First-principles data

the Bethe-Salpeter equation (on r2SCAN's bands, from HSE06's gap) gives BiTaOF6 (space group Pnma) (gap: HSE06) an optical gap (first bright exciton, based on the HSE06 fundamental gap) of 4.22 eV.